DFT results

- Ca3Cu4Zn2 in C2/m, no. 12: r2SCAN cell volume 353.5 Å³, number of formula units Z 2
- KMnSb in P4/nmm, no. 129: r2SCAN unit cell volume 177.9 Å³, number of atoms in the cell 6, volume per atom 29.64 Å³
- Ge2O12ReTb3 in C2/c, no. 15: r2SCAN volume of the unit cell 864.7 Å³, number of atoms in the cell 72, volume per atom 12.01 Å³
- Co4NiPt3 in C222, no. 21: HSE06 (remark: doubtful: the cell isn't fully relaxed) unit cell volume 217.7 Å³, number of atoms in the cell 16, volume per atom 13.61 Å³
- rock-salt calcium sulphide in Fm-3m, no. 225: PBE unit cell volume 186.1 Å³, number of formula units Z 4, volume per atom 23.27 Å³
- zinc silicon nitride in P-6m2, no. 187: optB86b-vdW conventional cell volume (4 atoms) 46.76 Å³
- ScGaN2 in P2/m: PET-MAD-S 1.6 (machine-learned potential) unit cell volume 124.7 Å³, number of formula units Z 3
- CoNi3TaZr in R3m, no. 160: EAM (force field) volume of the unit cell (hexagonal axes, 18 atoms) 236.5 Å³